## Lu2S3 (R-3)
DFT-r2SCAN results
volume of the unit cell (hexagonal axes, Z = 6): 735.8 Å³
volume per atom: 24.53 Å³

## RhNbO4 (P-421m)
DFT-r2SCAN results
volume of the unit cell (Z = 2): 134.2 Å³

## Tl2PbTe2 (R-3m)
HSE06+D3 results
volume of the unit cell (hexagonal axes): 492.6 Å³
number of formula units Z: 3

## AuGaO2 (P63/mmc)
DFT-r2SCAN results
volume of the unit cell: 96.24 Å³
number of atoms in the cell: 8

## CaMn4O8 (P21/c)
DFT-HSE06 results
volume of the unit cell (52 atoms): 567.3 Å³
volume per atom: 10.91 Å³

## Ga2B2N3As (R3m)
DFT-r2SCAN results
volume of the unit cell (hexagonal axes, Z = 3): 257.3 Å³

## Ta5NbTe6 (P-62m)
DFT-r2SCAN results
volume of the unit cell: 257.3 Å³
number of formula units Z: 1

## MgHf3N4 (Pm-3m)
WC results
volume of the unit cell: 89.36 Å³
number of formula units Z: 1

## tetragonal BiOI (P4/nmm)
rev-vdW-DF2 results
volume of the unit cell: 148.4 Å³
number of atoms in the cell: 6

## CaTiF6 (C2/m)
DFT-r2SCAN results
volume of the unit cell (16 atoms): 279.8 Å³

## Co3Ir4 (I4/mmm)
DFT-PBEsol results
volume of the unit cell (Z = 2): 175.9 Å³

## SiGe5N8 (R-3m)
MACE-MPA-0 (machine-learned potential) results
volume of the unit cell (hexagonal axes): 415.6 Å³
number of atoms in the cell: 42

## HfH2Se2 (C2/m)
rev-vdW-DF2 results
volume of the unit cell: 213.7 Å³
number of formula units Z: 2

## Al4AsN3 (Pm-3m)
DFT-r2SCAN results
volume of the unit cell (8 atoms): 87.14 Å³

## TiMoSn4 (I4/mcm)
DFT-r2SCAN results
volume of the unit cell (24 atoms): 519.8 Å³

## Cr2Rh6Ir (C2/m)
DFT-r2SCAN results
volume of the unit cell (Z = 2): 246.6 Å³
volume per atom: 13.70 Å³

## MgIn2SnAs4 (Fmm2)
PET-MAD-S 1.6 (machine-learned potential) results
volume of the unit cell: 900.0 Å³
number of formula units Z: 4

## β-Ge3N4 (P63/m)
MS2 results
volume of the unit cell (14 atoms): 173.2 Å³

## AuSn2Bi (P4/mmm)
BLYP results
volume of the unit cell: 114.3 Å³
number of atoms in the cell: 4
volume per atom: 28.59 Å³

## Al4TeSeS2 (P3m1)
PBE+D3 results
volume of the unit cell: 199.5 Å³
number of atoms in the cell: 8
volume per atom: 24.93 Å³

## CaS3O9 (C2)
DFT-HSE06 results
volume of the unit cell: 431.3 Å³
number of formula units Z: 2
volume per atom: 16.59 Å³

## Ni2BeSi (Fm-3m)
DFT-r2SCAN results
volume of the unit cell: 156.6 Å³
number of atoms in the cell: 16
volume per atom: 9.790 Å³

## D022 niobium trialuminide
MACE-MPA-0 (machine-learned potential) results
volume of the unit cell: 123.8 Å³
number of formula units Z: 2
volume per atom: 15.47 Å³

## Sr3O(O2)2 (C2/m)
DFT-r2SCAN results
volume of the unit cell: 240.8 Å³
number of atoms in the cell: 16
volume per atom: 15.05 Å³

## CdGeBr4 (C2/m)
rev-vdW-DF2 results
volume of the unit cell (Z = 2): 353.0 Å³

## Fe2Pd6Pt (P21/c)
DFT-r2SCAN results
volume of the unit cell: 264.6 Å³
number of formula units Z: 2
volume per atom: 14.70 Å³

## NiAs-type PtBi (P63/mmc)
DFT (LDA) results
volume of the unit cell: 89.00 Å³
number of formula units Z: 2

## Mo2IrCuAl2 (F222)
vdW-DF-cx results
volume of the unit cell: 358.0 Å³
number of atoms in the cell: 24

## tetragonal RbCrF3 perovskite
r2SCAN+U results
volume of the unit cell: 306.6 Å³
number of atoms in the cell: 20

## LiCu3 (Pm-3m)
DFT-PBEsol results
volume of the unit cell (Z = 1): 45.73 Å³

## HfPdSi (P-6m2)
DFT-PBEsol results
volume of the unit cell (3 atoms): 47.87 Å³
volume per atom: 15.96 Å³

## antifluorite magnesium germanide (Fm-3m)
SevenNet-0 (machine-learned potential) results
volume of the unit cell: 264.3 Å³
number of atoms in the cell: 12